Formula  Space group  Case  Method  Remark  Result
Mg₅Pd₆Sb  Cmmm, #65  -  r2SCAN  -  unscreened free-carrier plasma energy ħω_p 5.55 eV; smallest principal Drude plasma energy ħω_p 5.32 eV; energy of the lowest plasmon mode 14.68 eV; −Re(ε)/Im(ε) at a wavelength of 633 nm 0.95; solar absorptance αs (opaque) 31 %; visible light transmission (VLT) through a 10 nm film 45 %
Sn₄S₅SeTe₂  Pm, #6  As substituting for S (AsS) (site 5 of 5), 1 in 10  r2SCAN+SOC  doubtful: it includes the strain energy of another functional's geometry  ΔE_sub 0.91 eV
Cd₂Mg₄S₅Se  P3m1, #156  +3% shear strain between [11-20] and [0001]  HSE06  -  calculated Eg^dir 2.280 eV; mh* (harmonic average over directions) 0.499 mₑ; E(ε) − E(0) 1.166 meV atom⁻¹; shear component of the stress tensor 0.514 GPa
Cd₄ZnSe₅  R3m, #160  -  r2SCAN and r2SCAN+rVV10  -  ordinary index of refraction no (E ⊥ c) 2.557; refractive index for polarisation parallel to the c-axis 2.565
MnAgAuGa  P4̄m2, #115  -  r2SCAN  -  electric field gradient Vzz at Mn -0.57 ×10²¹ V/m²; (Vxx − Vyy)/Vzz at the Mn site 0.59; Mn quadrupolar coupling magnitude 4.54 MHz; highest pure quadrupole resonance frequency of manganese 1.29 MHz; electric field gradient Vzz at Ga -1.83 ×10²¹ V/m²; (Vxx − Vyy)/Vzz at the Ga site 0.10
Au5Al  Cmmm  -  r2SCAN  -  real dielectric function ε1(633 nm) -9.3; imaginary part of the dielectric function at 633 nm 8.2
Ba₇Cu₃H₁₇  P31c, #159  -  r2SCAN shifted to the HSE06 gap  -  calculated optical absorption onset relative to Eg 0.48 eV; direct optical absorption onset E_onset at 10 μm⁻¹ 3.44 eV; 589 nm absorption coefficient due to k-conserving transitions 0.00 per μm; ideal solar cell efficiency η (thickness L = 0.5 μm, direct absorption) 5.3 %
LaAu₄Al  Cmmm, #65  -  r2SCAN  -  avg. Bader vol. (La) 22.1 Å³; avg. Bader vol. (Au) 23.0 Å³; avg. Bader vol. (Al) 8.3 Å³